Task: estimate the r²SCAN result for Y4TlIn3 (P4/mmm).
Answer: reflectance at 450 nm 63 %, reflectance at 550 nm 61 %, reflectance at 633 nm 61 % and reflectance at 650 nm 61 %

Task: estimate the r²SCAN result for Ta$_{5}$Nb$_{4}$Pd (#123).
Answer: reflectance at 450 nm 49 %, reflectance at 550 nm 56 %, reflectance at 633 nm 61 % and reflectance at 650 nm 63 %

Q: What does r²SCAN give for Y$_{2}$PdGa$_{2}$ (#12)?
A: The reflectance at 450 nm is 38 %, the reflectance at 550 nm is 49 %, the reflectance at 633 nm is 56 % and the reflectance at 650 nm is 58 %.

Q: What does r²SCAN give for LaPd2SnSb (P4/nmm)?
A: The reflectance at 450 nm is 40 %, the reflectance at 550 nm is 46 %, the reflectance at 633 nm is 49 % and the reflectance at 650 nm is 48 %.

Q: What does r²SCAN give for Ta$_{4}$Rh$_{3}$Pd$_{9}$ (#187)?
A: The reflectance at 450 nm is 61 %, the reflectance at 550 nm is 60 %, the reflectance at 633 nm is 58 % and the reflectance at 650 nm is 58 %.

Q: What does r²SCAN give for Pt$_{2}$InGe (#59)?
A: The reflectance at 450 nm is 53 %, the reflectance at 550 nm is 53 %, the reflectance at 633 nm is 56 % and the reflectance at 650 nm is 55 %.

Q: What does r²SCAN give for TiTaPd$_{4}$ (#123)?
A: The reflectance at 450 nm is 53 %, the reflectance at 550 nm is 50 %, the reflectance at 633 nm is 47 % and the reflectance at 650 nm is 47 %.

Q: What does r²SCAN give for Ta2WMn (Fm-3m)?
A: The reflectance at 450 nm is 58 %, the reflectance at 550 nm is 54 %, the reflectance at 633 nm is 51 % and the reflectance at 650 nm is 52 %.

Task: estimate the r²SCAN result for Ba$_{2}$PdAu$_{6}$Si (#166).
Answer: reflectance at 450 nm 48 %, reflectance at 550 nm 49 %, reflectance at 633 nm 50 % and reflectance at 650 nm 50 %

Task: estimate the r²SCAN result for Ca$_{2}$CuIn$_{3}$ (#25).
Answer: reflectance at 450 nm 50 %, reflectance at 550 nm 56 %, reflectance at 633 nm 66 % and reflectance at 650 nm 69 %

Q: What does r²SCAN give for 1T-LiTiS$_{2}$ (#164)?
A: The reflectance at 450 nm is 29 %, the reflectance at 550 nm is 25 %, the reflectance at 633 nm is 18 % and the reflectance at 650 nm is 17 %.

Task: estimate the r²SCAN result for Ni21SnB20 (Pm-3m).
Answer: reflectance at 450 nm 44 %, reflectance at 550 nm 45 %, reflectance at 633 nm 55 % and reflectance at 650 nm 57 %